Computed values

crystal & space group & system & functional & CBM depth below vacuum [eV] \\
\hline
As$_2$Cd$_2$Sr (10$\bar{1}$2) & P$\bar{3}$m1, #164 & terminated by half a plane of Sr, with Cd beneath, from the bulk band edges & r2SCAN+rVV10 & 2.78 \\
O$_3$Sr$_2$Zn (001) & Pnma, #62 & Zn-terminated, with O beneath, from the bulk band edges & r²SCAN & 1.84 \\
AgO$_8$S$_2$Se (10$\bar{1}$) & C2/m, #12 & O-terminated, with 2 O beneath, from the bulk band edges & r2SCAN+rVV10 & 6.56 \\
KSbS2 & C2/c & (110) surface, ending in K over S, from the bulk band edges & HSE06 & 1.90 \\